Calculated properties

Mg2OsH4 (space group Cmcm, No. 63) by r2SCANh -> volume of the unit cell 282.2 Å³, number of formula units Z 4